Calculated properties

1. FeRb2Br4 in P-1: r²SCAN+U+rVV10 largest sphere-integrated spin magnetic moment 3.53 μB
2. NiSrF5 in P21/c: r²SCAN+U largest sphere-integrated spin magnetic moment 0.91 μB, energy change from the most favourable altermagnetic order to the most favourable competing order -0.1 meV per magnetic atom
3. nickel(II) chromate in Cmcm: r²SCAN+U largest sphere-integrated spin magnetic moment 1.67 μB, energy change from the most favourable altermagnetic order to the most favourable competing order -0.4 meV per magnetic atom
4. CoLi2Si2O6 in Fdd2: r²SCAN+U largest sphere-integrated spin magnetic moment 2.50 μB, energy change from the most favourable altermagnetic order to the most favourable competing order -1.6 meV per magnetic atom
5. CrY3B7 in Cmcm: r2SCAN largest sphere-integrated spin magnetic moment 1.63 μB
6. Rh9RuMn2 in P4/mmm: r2SCAN largest sphere-integrated spin magnetic moment 3.74 μB
7. OsTi3Se8 in C2/m: r²SCAN+rVV10 largest sphere-integrated spin magnetic moment 0.74 μB
8. VCe2RaO5 in Immm: r²SCAN+U largest sphere-integrated spin magnetic moment 1.95 μB
9. CeSrI4 in C2/c: r²SCAN+U largest sphere-integrated spin magnetic moment 1.39 μB
10. Ni3MnLa2P4 in P-4m2: r2SCAN largest sphere-integrated spin magnetic moment 3.48 μB
11. GaPdAgF6 in P42nm: r2SCAN largest sphere-integrated spin magnetic moment 1.43 μB, energy change from the most favourable altermagnetic order to the most favourable competing order -3.3 meV per magnetic atom
12. Mn2Pt5Al in Pbam: r2SCAN largest sphere-integrated spin magnetic moment 4.07 μB, energy change from the most favourable altermagnetic order to the most favourable competing order -19 meV per magnetic atom
13. A-site-ordered perovskite strontium copper titanate: r²SCAN+U largest sphere-integrated spin magnetic moment 0.69 μB
14. iron monouranate in Pca21: r²SCAN+U largest sphere-integrated spin magnetic moment 3.41 μB, energy change from the most favourable altermagnetic order to the most favourable competing order -1.7 meV per magnetic atom
15. MnZrTaO6 in P42nm: r²SCAN+U largest sphere-integrated spin magnetic moment 3.40 μB, energy change from the most favourable altermagnetic order to the most favourable competing order -10 meV per magnetic atom
16. Mn6MgP4 in P-6m2: r2SCAN largest sphere-integrated spin magnetic moment 2.78 μB